Simulation summary

BaMgZn2Al (I-4m2)
functional: DFT-r2SCAN
total magnetic moment per atom: 0.1 Bohr magnetons per atom

LaCoC (P2_1/c)
functional: DFT-r2SCAN
total magnetic moment per atom: 0.0 Bohr magnetons per atom